DFT results

Task: estimate the r²SCAN+U and HSE06 result for trigonal BaCo$_2$P$_2$O$_8$ (P$\bar{3}$).
Answer: strongest infrared line 972 cm-1, strongest infrared line's intensity 4046 km/mol, total infrared intensity 8422 km/mol and highest polar longitudinal frequency 1273 cm-1

Q: What does r²SCAN with HSE06 band edges give for Al on C's site in Mg2B24C (P-4n2) (in the growth that favours it most) (remark: further charges may be stable)?
A: The formation energy with Fermi level at valence band top (charge +3) is 4.34 eV, the formation energy with Fermi level at valence band top (charge +2) is 4.57 eV, the formation energy with Fermi level at valence band top (charge +1) is 4.76 eV, the formation energy with Fermi level at valence band top (charge 0) is 5.80 eV and the formation energy with Fermi level at valence band top (charge -1) is 7.54 eV.

Q: What does DFT (r2SCAN) give for tetragonal Ca$_{11}$Si$_4$O$_{18}$S(101) surface (I4/mmm) (CaS-terminated, with Ca beneath, from the bulk band edges)?
A: The surface ionization energy is 4.74 eV.

Q: What does DFT (r2SCAN) give for monoclinic BaBe$_2$B$_2$O$_6$ (C2/c)?
A: The electron density of states mass is 0.72 m_e, the effective density of conduction states at 300 K is 1.5e+19 per cm³, the distance to the next conduction band is 0.45 eV, the hole mass is 7.1 m_e, the hole density of states mass is 12 m_e and the effective density of valence states at 300 K is 1e+21 per cm³.

Task: estimate the DFT (PBEsol) result for trigonal Sn$_2$PdPt$_3$Y$_2$ (P3m1) (using the Y$_2$Pt$_3$PdGa$_2$ cell parameters).
Answer: density of states within about 0.2 eV of the Fermi level 0.419 states/eV per atom, shear modulus (Hill average) 66.78 GPa, Young's modulus (Hill average) 180.1 GPa, elastic constant C11 322.8 GPa, elastic constant C12 200.4 GPa and elastic constant C13 138.6 GPa

Task: estimate the PET-MAD-S 1.6 (machine-learned potential) result for trigonal ordered Ga$_{0.5}$In$_{0.5}$As$_{0.5}$Sb$_{0.5}$ (P3m1) (+1.5% biaxial strain parallel to (11$\bar{2}$0), zero out-of-plane strain) (remark: without LO-TO splitting).
Answer: highest zone-center phonon frequency 252 cm-1

Task: estimate the BLYP result for Al6BiSbTe4 (P4/nmm, no. 129) (2/2 SL) (remark: doubtful: it includes the strain energy of another functional's geometry).
Answer: formation energy -0.15 eV/atom

Q: What does r²SCAN with HSE06 band edges give for a substitutional lithium impurity at the magnesium site (LiMg) in monoclinic HfMg$_2$O$_4$ (C2/m) (defect formation energy minimized over growth conditions) (remark: further charges may be stable)?
A: The formation energy with Fermi level at valence band top (charge +1) is 2.14 eV, the formation energy with Fermi level at valence band top (charge 0) is 1.38 eV and the formation energy with Fermi level at valence band top (charge -1) is 2.73 eV.